First-principles data

defect chalcopyrite mercury gallium selenide(103) surface was studied in r2SCAN+rVV10, where its E_surf equals 0.59 J m-2.

Within r2SCAN+rVV10, the (301) surface of YCoO3 (Pnma) (no spin) (remark: may be polar) is found to have an E_surf of 2.18 J m-2.

Within r2SCAN meta-GGA, the (130) surface of Zr4BN2 (Cmcm) (ending in ZrB over 2 Zr) is found to have an E_surf of 1.89 J m-2.

Within r2SCAN+rVV10, SnIn(211) surface (P4/mmm) (remark: perhaps lowered by a distortion) is found to have an E_surf of 0.39 J m-2.

Within r2SCAN meta-GGA, the (01-12) surface of Hf3Rh2C2 (P-3m1) is found to have an E_surf of 1.58 J m-2.

beta-bismuth tetratitanate(403̄) surface (O termination above O and O) was studied in r2SCAN meta-GGA, where its E_surf equals 0.80 J m-2.

The (010) surface of Ti3SeS5 (Pmn21) (another cut) was studied in r2SCAN+rVV10, where its E_surf equals 0.32 J m-2.

hexagonal uranium sesquinitride(0001) surface (11.3 Å thick film) was studied in PBEsol+SOC, where its E_surf equals 1.32 J m-2.